r2SCAN+rVV10 predicts that C5H8N2O (P-1) has a shear modulus of 9.3 GPa, a Young's modulus E of 22.8 GPa, a lateral contraction ratio ν of 0.23, a ρ_calc of 1.36 g/cm³, a bulk modulus of elasticity of 12.2 GPa and an AU of 1.4.
r2SCAN meta-GGA gives hexagonal Zr6PtAs2 (P-62m) a shear modulus of 69.8 GPa, a Young's modulus E of 178 GPa, a lateral contraction ratio ν of 0.28, a ρ_calc of 8.15 g/cm³, a bulk modulus of elasticity of 134 GPa and an AU of 0.11.